First-principles data

With r2SCAN+rVV10, we obtain for GdHfF7 (P2_1) (remark: the magnetic order is undecided) a M_tot per f.u. of 0.00 Bohr magnetons.
With r2SCAN, we obtain for Tl2Hf5TaSb3S18 (P321) a M_tot per f.u. of 0.00 Bohr magnetons.